Computed values

[GGA-PBE] SiGe [R3m, no. 160]: volume of the unit cell (hexagonal axes) = 944.9 Å³, number of formula units Z = 21, volume per atom = 22.50 Å³
[HSE] ScHf4TaO12 [P21212, no. 18]: volume of the unit cell = 434.2 Å³, number of atoms in the cell = 36
[PET-OMat-S (machine-learned potential)] AlNb4 [C2/m, no. 12]: volume of the unit cell = 178.7 Å³, number of atoms in the cell = 10
[r²SCAN] Ba4ZnO5 [Imm2, no. 44]: volume of the unit cell = 382.8 Å³, number of atoms in the cell = 20, volume per atom = 19.14 Å³
[r²SCAN] CaPdP [P-6m2]: volume of the unit cell (3 atoms) = 59.55 Å³, volume per atom = 19.85 Å³
[LDA] Li5AlN2Te [P4/mmm, no. 123]: volume of the unit cell (Z = 1) = 129.3 Å³, volume per atom = 14.37 Å³
[WC] BaMgAsH [P3m1, no. 156]: volume of the unit cell = 86.28 Å³, number of formula units Z = 1
[rev-vdW-DF2] elpasolite cesium silver bismuth chloride: volume of the unit cell (40 atoms) = 1273 Å³